formula, space group, method, result
Ca2SnS3, Immm, r²SCAN, unit cell volume 285.6 Å³; number of formula units Z 2
Ga₂SeS, P6̄m2, DFT-LDA, unit cell volume 178.0 Å³; number of formula units Z 2
Ga₂AuAgTe₄, I4̄, r²SCAN, unit cell volume 485.3 Å³; number of atoms in the cell 16
Ag2SiSe2Te, Cmc21, GGA-PBEsol, unit cell volume 618.5 Å³; number of formula units Z 4
Al₄RhRu₂, R3̄m, GGA-PBEsol, "unit cell volume (hexagonal axes, Z = 3) 305.8 Å³"
ZrLiCsBr₄Cl₂, C2, rev-vdW-DF2, unit cell volume (Z = 2) 637.0 Å³
Nb2CSe2, C2/m, HSE06+D3(BJ), unit cell volume (10 atoms) 161.1 Å³
WMn4Co10Ge5, R-3m, GGA-PBE, "unit cell volume (hexagonal axes, Z = 3) 724.8 Å³"